Computed values

TiV3C2N2 (space group I4/mmm); DFT-PBEsol; formation enthalpy: -1.02 eV atom⁻¹
Nb2W2VC5 (space group P3m1); PET-OMat-S (machine-learned potential); formation enthalpy: -0.17 eV atom⁻¹
HfTiNi2Cu2In2 (space group P-4m2), P-4m2 ordering, 100% unlike pairs; vdW-DF2; N(E) within ~0.4 eV of EF: 0.516 states/eV per atom
CaZnO2 (space group Pnma), Lu substituting for Ca, 1 in 8; AM05 (remark: doubtful: it includes the strain energy of another functional's geometry); substitutional energy: 0.02 eV